DFT results

MgCa3Br6Cl2 (C2/m, #12) was studied in r2SCAN+rVV10, where its unit cell volume (Z = 2) equals 703.0 Å³.
HgLi2SiSe4 (I-42m, #121) was studied in WC, where its unit cell volume equals 376.9 Å³ and its number of atoms in the cell equals 16.